formula, symmetry, theory, result
ScNiZn, Cmcm, PET-OMat-S (machine-learned potential), unit cell volume 187.0 Å³; number of atoms in the cell 12
SnB₆, R-3m, r²SCAN, unit cell volume (hexagonal axes) 504.8 Å³; number of formula units Z 6